crystal, space group, method, calculated energy gap [eV]
rhombohedral ordered In₀.₅Al₀.₅Sb, "R3m, #160", HSE06, 1.17